Calculated properties

Al2BePo4 (space group No. 82)
functional: r2SCAN shifted to the HSE06 gap + SOC
calculated onset–gap separation (E_onset − E_gap): 0.14 eV
absorption threshold for vertical transitions at α = 10 μm⁻¹: 1.96 eV
direct absorption coefficient at 589 nm: 17 per μm
ideal PCE at 0.5 μm absorber thickness (direct transitions only): 24.3 %

Cl4NRe (space group No. 79)
functional: r2SCAN+rVV10 shifted to the HSE06 gap
calculated onset–gap separation (E_onset − E_gap): 0.19 eV
absorption threshold for vertical transitions at α = 10 μm⁻¹: 2.13 eV
direct absorption coefficient at 589 nm: 3.6 per μm
ideal PCE at 0.5 μm absorber thickness (direct transitions only): 18.5 %